Calculated properties

| crystal | symmetry | system | functional | remark | result |
|---|---|---|---|---|---|
| YAcO2Se | P4mm | at 300 K | r2SCAN | - | frequency below which heat is carried (50%) 48 cm-1; frequency below which heat is carried (90%) 168 cm-1 |
| orthorhombic Al2InN3 | Cmc21 | - | r2SCAN | - | largest shear thickness coupling k2 6.7 %; largest clamped film e31f 1.09 C/m²; largest harvesting figure 11.5 GPa |
| monoclinic Cu2PdCa8 | Cm | - | r2SCAN | - | volume 31.9 Å³ per atom |
| orthorhombic In4IrRuLa2 | Amm2 | - | r2SCAN | - | mean Bader basin volume (La) 22.9 Å³; mean Bader basin volume (Ru) 22.9 Å³; mean Bader basin volume (Ir) 25.8 Å³; mean Bader basin volume (In) 23.0 Å³ |
| rhombohedral Bi3La8SbTe4 | R-3m | - | r²SCAN+rVV10 | - | shear modulus 30.6 GPa; Young's modulus 77.9 GPa; Poisson ratio 0.27; density 7.05 g/cm³; hydrostatic bulk modulus 57.0 GPa; universal anisotropy index 2.4 |
| Ta2Ru3Ga | P4/mmm | - | r2SCAN | - | quadrupole coupling size (Ga) 15.6 MHz; highest NQR line (Ga) 7.79 MHz |
| NiAs-type NbS | P63/mmc | -1.5% uniaxial strain along [11-20] | r2SCAN | - | mean transverse strain 0.499 % |
| trigonal Pb3AsF3 | P3m1 | - | HSE06 with spin-orbit coupling | - | share of the conduction edge's spins on one axis in HSE06 99 %; spin splitting at the conduction edge in HSE06 115 meV; band gap with spin-orbit coupling in HSE06 0.41 eV; share of the valence edge's spins on one axis in HSE06 50 %; spin splitting at the valence edge in HSE06 28 meV; linear coefficient of the valence edge's spin splitting in HSE06 0.67 eV Å |
| Fd-3m Si(100)/P3121 Te(10-10) junction | - | - | r²SCAN+rVV10 | - | work of separation 1.19 J/m²; shortest distance across 2.53 Å; interface dipole -0.209 eV |
| BaGa2Si4 | Cmcm | no spin | r2SCAN | - | volume 21.4 Å³ per atom |
| tetragonal NiFeAs | P4/nmm | - | r2SCAN | - | magnetic moment 0.89 μB per atom |
| C4H10CuIN2 | C2/m | - | r²SCAN+rVV10 shifted to the HSE06 gap | - | onset of direct absorption at 1 per μm 4.69 eV; theoretical onset above band gap 0.83 eV; onset of direct absorption at 10 per μm 5.15 eV; direct absorption at 589 nm 0.00 per μm; efficiency of an ideal solar cell 0.5 μm thick by direct absorption 0.0 % |
| monoclinic C16H8I2N2O2 | P21/c | - | r²SCAN+rVV10 | - | mean Bader basin volume (C) 9.7 Å³; mean Bader basin volume (H) 5.5 Å³; mean Bader basin volume (O) 17.9 Å³; mean Bader basin volume (N) 14.0 Å³; mean Bader basin volume (I) 43.6 Å³ |
| monoclinic Sn4Se3SC4N4F4 | Pm | - | HSE06 | - | theoretical band gap 3.31 eV |
| Nb4N4SO3 | P1 | - | r2SCAN | doubtful | electron effective mass 1.09 electron masses |
| rhombohedral Al4CuPd3 | R3 | (10-11) face, top layer PdAl, then CuAl | r2SCAN | - | work function 4.39 eV |
| orthorhombic Al4Pd2ScCa | Amm2 | - | r2SCAN | - | permittivity at 633 nm (ε1) -2.7; permittivity at 633 nm (ε2) 18 |
| cubic Ti4Fe3CaO12 | Im-3 | - | r²SCAN+U | - | magnetisation 0.67 T |
| orthorhombic SnGeS2 | Pmc21 | 3 + 3 superlattice | revM06 | - | theoretical band gap 2.99 eV |
| monoclinic calcium diselenite | C2/c | - | PBEsol | - | theoretical smallest direct gap 3.501 eV |
| HfS2 on WSTe | - | - | r²SCAN+rVV10 with HSE06 band edges | unreliable, as it has next to no gap | electron barrier from the lower sheet into the upper -1.332 eV |
| monoclinic VAgTe4 | C2/m | - | r²SCAN+rVV10 | - | elastic constant (C11) 71.2 GPa; elastic constant (C12) 19.1 GPa; elastic constant (C13) 26.6 GPa; elastic constant (C22) 64.9 GPa; elastic constant (C23) 21.5 GPa; elastic constant (C33) 50.2 GPa |
| quartz-type germania | - | Al–F defect pair (Al_Ge–F_O) | r2SCAN | Al_Ge–F_O(-2) is lower with its parts further apart | transition level above valence band (0/-2) 4.48 eV |
| Y2Ir12Si7 | P-3 | - | r2SCAN | - | mean Bader charge (Y) 1.84 e; mean Bader charge (Ir) -1.13 e; mean Bader charge (Si) 1.41 e |
| hexagonal AuSrAs | P-6m2 | +0.8% biaxial strain in the (0001) plane | LDA | - | volume 23.6 Å³ per atom |
| Ba4PtTi2O10 | Cmce | - | HSE06 | - | theoretical least direct gap 3.72 eV; theoretical band gap with spin-orbit coupling 3.60 eV; theoretical least direct gap with spin-orbit coupling 3.61 eV |
| monoclinic CrBiO4Cl | C2/m | - | r2SCAN | - | mean Bader charge (Bi) 2.08 e; mean Bader charge (Cr) 2.21 e; mean Bader charge (Cl) -0.58 e; mean Bader charge (O) -0.93 e |
| Mg2ZrIn4 | I4/mmm | - | r²SCAN+rVV10 | - | magnetic moment 0.00 μB per atom |
| cubic AuWZr2 | Fm-3m | - | HSE06 | - | lowest optical phonon at the zone centre (negative if imaginary) 117.3 cm⁻¹ |
| Pnnm CuSe2(101) on Pm-3m ZrIr3(100) | - | - | r²SCAN+rVV10 | - | work of separation 3.50 J/m²; shortest distance across 2.50 Å; contact potential 0.52 eV |
| monoclinic Bi2Na3SbTe6 | C2/m | - | r²SCAN+rVV10 | - | theoretical least direct gap 1.34 eV; theoretical band gap with spin-orbit coupling 0.62 eV |
| monoclinic In2Mg3Ca2 | C2/m | - | r2SCAN | - | volume 27.6 Å³ per atom |